PET-MAD-S 1.6 (machine-learned potential) gives ZnCd4Se2S3 (C2) a conventional cell volume (20 atoms) of 507.3 Å³. PBE gives Cu2SSe (P-6m2) a conventional cell volume of 64.63 Å³, a number of atoms in the cell of 4 and a volume per atom of 16.16 Å³. r2SCAN gives GeSi7 (Pmm2) a conventional cell volume of 163.6 Å³ and a number of formula units Z of 1. HSE06+D3 predicts that CuBSe2 (P21/c) has a conventional cell volume of 281.9 Å³ and a number of atoms in the cell of 16. r2SCAN gives ScHfN₂ (No. 194) a conventional cell volume of 92.51 Å³ and a number of atoms in the cell of 8. rev-vdW-DF2 predicts that PbZnSSe (R3m) has a conventional cell volume (hexagonal axes, 12 atoms) of 333.7 Å³ and a volume per atom of 27.81 Å³. PBEsol gives zinc blende AlP (No. 216) a conventional cell volume of 163.4 Å³ and a number of formula units Z of 4. r2SCAN gives Ti₂PN (No. 194) a conventional cell volume of 97.04 Å³ and a number of formula units Z of 2.